Sc-Ta-Co compound Sc5TaCo6 (Immm)
functional: DFT-r2SCAN
energy above hull: 0.0 meV/atom
cohesive energy: 5.01 eV/atom
states at Fermi level: 0.32 per eV per atom
unenhanced Sommerfeld coefficient: 9.1 mJ/(mol K²)
density: 6.89 g/cm³
formation energy with spin-orbit coupling: -0.311 eV/atom